With PET-MAD-S 1.6+D3(BJ) (machine-learned potential), we obtain for KSbS2 (C2/c) a cell volume per atom of 29 Å3/atom.